Compound; Symmetry; Functional; Magnetic moment [μB/atom]
ScZrCoZn; P4mm; r2SCAN meta-GGA; 0.0
Cd2ZnTe2Se; Cmc21; r2SCAN+rVV10; 0.0